First-principles data

- Ti₄CdC₂P (P-6m2, #187): r2SCAN+SOC cell volume (Z = 1) 110.4 Å³
- WO₃ (tungstic oxide) (Pm-3m, #221): DFT-PBE cell volume 56.36 Å³, number of formula units Z 1
- KBaBiCl6 (P-31c): r2SCAN+rVV10 cell volume 607.5 Å³, number of atoms in the cell 18
- AsI₃ (arsenous iodide) (R-3, #148): SCAN (remark: it relaxed far from the starting structure) cell volume (hexagonal axes, Z = 6) 929.8 Å³
- Sc₃CoIn₃Sn₂ (P-62m, #189): DFT (r2SCAN) cell volume (9 atoms) 193.5 Å³
- SiGe (I-4m2, #119): DFT (r2SCAN) cell volume 67.63 Å³, number of formula units Z 2
- RbHSe (rubidium hydroselenide) (P2₁/m, #11): hybrid DFT (HSE06) cell volume 180.9 Å³, number of atoms in the cell 6
- wurtzite indium monoantimonide: DFT-PBE cell volume 144.3 Å³, number of formula units Z 2, volume per atom 36.08 Å³
- Al₅N₂P₂Sb (R3m, #160): DFT-PBEsol cell volume (hexagonal axes, Z = 3) 513.4 Å³
- IrPtGe2Si2 (R-3m): DFT (r2SCAN) cell volume (hexagonal axes, 18 atoms) 298.9 Å³
- Sn4SiSe10 (P-3m1): MACE-MPA-0+D3(BJ) (machine-learned potential) cell volume 371.9 Å³, number of formula units Z 1
- NdNi₄Cu (Cmmm, #65): SevenNet-l3i5 (machine-learned potential) cell volume 170.5 Å³, number of formula units Z 2
- fluorite-type cobalt disilicide: GFN1-xTB (tight binding) cell volume (Z = 4) 164.2 Å³
- Ag2ZnCoS3 (Ima2): r2SCAN+rVV10 cell volume 1989 Å³, number of formula units Z 16
- Ca2Tl2N (P-3m1): DFT (r2SCAN) cell volume (Z = 1) 118.1 Å³
- In₅Sb₃Te₃ (Pmm2, #25): PET-OMat-S (machine-learned potential) cell volume 419.2 Å³, number of atoms in the cell 11
- Ba6TeO6(O2)3 (R-3): DFT (r2SCAN) cell volume (hexagonal axes) 1047 Å³, number of atoms in the cell 57
- CaPb₂Te₃ (Immm, #71): hybrid DFT (HSE06) cell volume (Z = 2) 408.9 Å³
- YCd3 (Fm-3m): optB88-vdW cell volume 375.1 Å³, number of formula units Z 4
- LaCo₃Cu₂ (P6/mmm, #191): DFT-PBEsol cell volume (6 atoms) 85.22 Å³
- FePt (R-3m): SevenNet-l3i5 (machine-learned potential) cell volume (hexagonal axes) 85.92 Å³, number of atoms in the cell 6
- CdHg₃Te₃Se (Cm, #8): DFT (LDA) cell volume (16 atoms) 516.5 Å³, volume per atom 32.28 Å³
- CaCuAuSiSe₄ (C2, #5): PBEsol+D3(BJ) (remark: doubtful: it relaxed to a cell whose proportions differ from the given one's by over 8%) cell volume (16 atoms) 339.6 Å³, volume per atom 21.22 Å³
- CdSb₂O₆ (P-31m, #162): hybrid DFT (HSE06) cell volume 116.0 Å³, number of atoms in the cell 9
- Cd₃MgSSe₃ (Pm, #6): DFT-PBEsol cell volume 213.6 Å³, number of atoms in the cell 8
- LiAlF₄ (lithium aluminum tetrafluoride) (Cccm, #66): hybrid DFT (HSE06) cell volume (Z = 4) 287.3 Å³
- beta-manganese monoboride: DFT-PBEsol cell volume (8 atoms) 64.56 Å³, volume per atom 8.070 Å³
- In₄GaP₃As₂ (R3m, #160): PET-MAD-S 1.6 (machine-learned potential) cell volume (hexagonal axes) 770.7 Å³, number of atoms in the cell 30
- Nb₂Ru₅SnB₂ (P4/mbm, #127): DFT (r2SCAN) cell volume (20 atoms) 267.4 Å³
- AlB2-type ScB2 (P6/mmm): PBE+D3 cell volume 29.25 Å³, number of atoms in the cell 3
- Zn₄SeTe₃ (Cm, #8): DFT (r2SCAN) cell volume 429.0 Å³, number of formula units Z 2
- MgScAgNi (F-43m): SOGGA cell volume (Z = 4) 262.1 Å³